Calculated properties

[r²SCAN] Ni8Pd (I4/mmm): unit cell volume (18 atoms) = 198.9 Å³, volume per atom = 11.05 Å³